DFT results

According to PBE, MoTiN [Cmmm] has a cell volume (Z = 4) of 148.2 Å³ and a volume per atom of 12.35 Å³.

According to PBEsol, Heusler AlCo2Ti has a cell volume (16 atoms) of 191.3 Å³ and a volume per atom of 11.96 Å³.

At the PBEsol level, Mg2HfSnO6 [I4/m] shows a cell volume (Z = 2) of 239.1 Å³.

At the r²SCAN+rVV10 level, BeSe2O5 [P-1] shows a cell volume of 217.1 Å³ and a number of formula units Z of 2.